Crystal, Symmetry, Theory, Heat of formation [eV/atom]
Mg5Sr, F-43m, DFT (LDA), -0.03
IrNiFe6, P4/mmm, DFT (r2SCAN), -0.10
CuScMg2, I4/mmm, DFT (PBEsol), -0.13
IrV3Zr2, R-3m, SevenNet-l3i5 (machine-learned potential), -0.38
Pt2RhGe3, R-3c, DFT (r2SCAN), -0.46
SnPb4Te5, Immm, PET-OMAD-S (machine-learned potential), -0.36
AlSc2YO, P4/mmm, DFT (r2SCAN), -1.51
AgV2P3O12, R-3c, r2SCAN+U, -2.32